First-principles data

monoclinic IrTiSr2O6 (C2/m) | DFT-r2SCAN | resistivity times mean free path along worst axis 29.2 ×10⁻¹⁶ Ω m² | spin polarisation of current -100 %
orthorhombic PdScP (Pnma) | DFT-r2SCAN | resistivity times mean free path along worst axis 764 ×10⁻¹⁶ Ω m²
Ca6Au5Sn (Immm) | DFT-r2SCAN | resistivity times mean free path along worst axis 18.0 ×10⁻¹⁶ Ω m²
tetragonal Au3Pd4Fe (P4/mmm) | DFT-r2SCAN | resistivity times mean free path along worst axis 17.0 ×10⁻¹⁶ Ω m² | spin polarisation of current 31 %
Ca3YIn2 (Pmc21) | DFT-r2SCAN | resistivity times mean free path along worst axis 52.4 ×10⁻¹⁶ Ω m²
tetragonal Au3Sc (I4/mmm) | DFT-r2SCAN | resistivity times mean free path along worst axis 16.3 ×10⁻¹⁶ Ω m²
rhombohedral Fe15Cr2Sm2 (R-3m) | DFT-r2SCAN | resistivity times mean free path along worst axis 24.6 ×10⁻¹⁶ Ω m² | spin polarisation of current 27 %
tetragonal Bi2Pd9La (P4/mmm) | DFT-r2SCAN | resistivity times mean free path along worst axis 43.3 ×10⁻¹⁶ Ω m²